First-principles data

compound, space group, functional, remark, result
W₃MoTe₂Se₆, No. 187, HSE06 + spin-orbit coupling, -, undoped electrical conductivity over relaxation time at 600 K 0.00047 ×10¹⁸ per Ω m s; undoped electrical conductivity over relaxation time at 900 K 0.024 ×10¹⁸ per Ω m s
ReTe₂, No. 2, HSE06 + spin-orbit coupling, -, "σ/τ (undoped, best-conducting axis, 600 K) 0.0053 ×10¹⁸ per Ω m s; σ/τ (undoped, best-conducting axis, 900 K) 0.12 ×10¹⁸ per Ω m s; σ/τ (no doping, second principal direction, T = 600 K) 0.0036 ×10¹⁸ per Ω m s; σ/τ (no doping, second principal direction, T = 900 K) 0.079 ×10¹⁸ per Ω m s; smallest eigenvalue of the σ/τ tensor at zero doping and 600 K 0.0029 ×10¹⁸ per Ω m s; smallest eigenvalue of the σ/τ tensor at zero doping and 900 K 0.073 ×10¹⁸ per Ω m s"
Cu₂CdGeTe₄, No. 121, HSE06 + spin-orbit coupling, -, undoped electrical conductivity over relaxation time along the a axis at room temperature 0.00012 ×10¹⁸ per Ω m s; undoped electrical conductivity over relaxation time along the a axis at 600 K 0.038 ×10¹⁸ per Ω m s; undoped electrical conductivity over relaxation time along the a axis at 900 K 0.34 ×10¹⁸ per Ω m s; intrinsic electrical conductivity in the c direction divided by the relaxation time at room temperature 0.00012 ×10¹⁸ per Ω m s; intrinsic electrical conductivity in the c direction divided by the relaxation time at 600 K 0.038 ×10¹⁸ per Ω m s; intrinsic electrical conductivity in the c direction divided by the relaxation time at 900 K 0.32 ×10¹⁸ per Ω m s
YCuZnAs₂, No. 156, r2SCAN + spin-orbit coupling, "The undoped crystal's own electrons and holes change the coefficient by 10 μV/K or more up to 10¹⁸ per cm³ at 300 K, up to 10¹⁹ at 600 K and up to 10²⁰ at 900 K, and the second set's often at heavier doping and lower temperature too. Those values hang on the gap, and on giving electrons and holes the same relaxation time. r2SCAN usually makes a gap too narrow. HSE06 gives these bands a gap of 0.37 eV", undoped electrical conductivity over relaxation time along the a axis at room temperature 0.15 ×10¹⁸ per Ω m s; undoped electrical conductivity over relaxation time along the a axis at 600 K 1.5 ×10¹⁸ per Ω m s; undoped electrical conductivity over relaxation time along the a axis at 900 K 4.7 ×10¹⁸ per Ω m s; intrinsic electrical conductivity in the c direction divided by the relaxation time at room temperature 0.088 ×10¹⁸ per Ω m s; intrinsic electrical conductivity in the c direction divided by the relaxation time at 600 K 0.93 ×10¹⁸ per Ω m s; intrinsic electrical conductivity in the c direction divided by the relaxation time at 900 K 2.9 ×10¹⁸ per Ω m s
Ga4AlSb5, R3m, r2SCAN + spin-orbit coupling, "The undoped crystal's own electrons and holes change the coefficient by 10 μV/K or more up to 10¹⁸ per cm³ at 600 K and up to 10¹⁹ at 900 K, and the second set's often at heavier doping and lower temperature too. Those values, of which some even have their sign reversed, hang on the gap, and on giving electrons and holes the same relaxation time. r2SCAN usually makes a gap too narrow. HSE06 gives these bands a gap of 0.76 eV", undoped electrical conductivity over relaxation time at room temperature 0.00028 ×10¹⁸ per Ω m s; undoped electrical conductivity over relaxation time at 600 K 0.042 ×10¹⁸ per Ω m s; undoped electrical conductivity over relaxation time at 900 K 0.34 ×10¹⁸ per Ω m s
NbSe₂Cl₂, No. 2, r2SCAN + spin-orbit coupling, "The undoped crystal's own electrons and holes change the coefficient by 10 μV/K or more up to 10¹⁸ per cm³ at 900 K, and the second set's often at heavier doping and lower temperature too. Those values hang on the gap, and on giving electrons and holes the same relaxation time. r2SCAN usually makes a gap too narrow. HSE06 gives these bands a gap of 1.87 eV", undoped electrical conductivity over relaxation time at 600 K 0.00016 ×10¹⁸ per Ω m s; undoped electrical conductivity over relaxation time at 900 K 0.010 ×10¹⁸ per Ω m s
Y₄N₂Se₂S, No. 12, r2SCAN + spin-orbit coupling, -, undoped electrical conductivity over relaxation time at 900 K 0.00014 ×10¹⁸ per Ω m s
BaHfN₂, No. 129, r2SCAN + spin-orbit coupling, -, undoped electrical conductivity over relaxation time along the a axis at 900 K 0.00092 ×10¹⁸ per Ω m s; intrinsic electrical conductivity in the c direction divided by the relaxation time at 900 K 4.5e-05 ×10¹⁸ per Ω m s